compound & space group & system & theory & remark & result \\
\hline
WCrAl2 & P4mm & - & r²SCAN & - & colour CIELAB (L*) 77; colour CIELAB (a*) -1; colour CIELAB (b*) -6; colour CIELAB (C*) 6 \\
GaRuSrZn$_2$ & P4/mmm & Mössbauer hyperfine parameters of 99Ru & r²SCAN & - & isomer shift against Ru metal (Ru) -0.20 mm/s \\
AuGa$_2$Zr$_2$ & C2/m & - & r²SCAN & - & nearest neighbours (Ga–Ga) 2.46 Å; nearest neighbours (Au–Ga) 2.51 Å; nearest neighbours (Zr–Ga) 2.81 Å \\
Co$_4$Ni$_{15}$Zn & P4/mmm & - & r²SCAN & - & magnetic moment 0.90 μB/atom \\
MgPrSi$_2$ & I4$_1$/amd & - & r²SCAN & - & bulk modulus 77 GPa \\
orthorhombic CoSe2 & Pnnm & - & r²SCAN & - & bulk modulus 100 GPa \\
Ag$_3$BiS$_3$ & P2$_1$/c & V$_{\mathrm{S}}$, site 4e at 0.44 0.66 0.6, in the growth that favours it most & r2SCAN with HSE06 band edges & further charges may be stable & formation energy with Fermi level in mid gap 1.27 eV \\
B$_3$LaNiO$_7$ & Cmme & at 600 K & r2SCAN+U & - & lattice thermal conductivity within one 100 nm grain (a) 5.3 W/(m K); lattice thermal conductivity within one 100 nm grain (b) 5.7 W/(m K); lattice thermal conductivity within one 100 nm grain (c) 3.8 W/(m K) \\